According to DFT (r2SCAN), the (110) surface of Ba4Sn2O [P21/m] has a r2SCAN E_ads(N2, molecular) of -0.58 eV.